According to r2SCAN, Cs₂AcIO₆ (R3̄m) has a calculated band gap of 2.97 eV. At the r2SCAN level, MnCoGe₄ (I4/m) shows a shear modulus of 60.1 GPa, a Young's modulus of 150 GPa, a Poisson ratio of 0.25, a volumetric mass density of 7.40 g/cm³, a B of 99.7 GPa and a universal elastic anisotropy index of 0.76. At the r2SCAN level, Pb₃O₄ (Pbam) shows a lowest zone-centre optic mode frequency (negative when imaginary) of 31.55 cm^-1. At the PBEsol level, Zn₅SSe₂Te₂ (R3m) shows a C13 of 35.08 GPa, a C33 of 111.1 GPa, a C44 of 23.32 GPa, a polycrystalline Poisson's ratio ν (Hill average) of 0.301, a longitudinal wave velocity of the polycrystalline aggregate of 4.212 km s⁻¹ and a transverse elastic wave velocity in the polycrystal of 2.246 km s⁻¹. According to r2SCAN, Mg₅Au₂ (Ibam) has a formation energy per atom of -0.45 eV atom⁻¹. According to r2SCAN, STAS (Sr₃Al₃TaSi₂O₁₄) has a shear modulus of 57.2 GPa, a Young's modulus of 146 GPa, a Poisson ratio of 0.28, a volumetric mass density of 4.55 g/cm³, a B of 108 GPa and a universal elastic anisotropy index of 0.12. According to r²SCAN+rVV10, Tl₂Ce₂PaS₆ (C2/m) has an electron m* at 12° relative to [101̄] of 3.3 m₀, an electron effective mass along [010] of 5.2 m₀ and an electron m* at 8° relative to [101] of 12 m₀. At the r2SCAN level, MgZn₂In₃Al₄SnSbN₁₂ (P1) shows a volumetric mass density of 5.52 g/cm³, an E_hull (compound itself excluded from the hull) of 49 meV/atom and an atomization energy per atom of 4.35 eV atom⁻¹. According to r2SCAN, Ni₆GeS₂ (I4mm) has a DOS at the Fermi level of 0.49 per eV per atom. According to r2SCAN, ScMgNi (001) (Cmcm) (terminated by ScMgNi over ScMgNi) has a specific surface energy of 1.39 J/m^2. At the r2SCAN level, Sc₂RhPtGa₄ (Amm2) shows a bulk elastic modulus of 127 GPa. At the r²SCAN+rVV10 level, glassy SbS (atomic ratio Sb:S = 44:56) (remark: a learned potential made the glass; this method failed its lab check; its conductivities tend to be low) shows a κAF at 600 K of 0.214 W/(m K). According to r²SCAN+rVV10, Rh(001) on a CaO(001) (rock salt structure) substrate has a separation between the metal and substrate slabs of 2.46 Å. According to r2SCAN, ordered Ga₀.₂₅Al₀.₇₅P (P4̄3m) (remark: without LO-TO splitting) has a highest phonon wavenumber at q = 0 (without LO–TO splitting) of 439 cm^-1. At the r2SCAN level, a random alloy of Gd1.5Y0.5BiO2 (I4/mmm) shows an atomic volume of 20.7 A^3/atom. At the DD-r²SCANH with spin-orbit coupling level, Mg₈Cd₈OTe₈Se₇ (P1) shows a calculated band gap of 1.61 eV.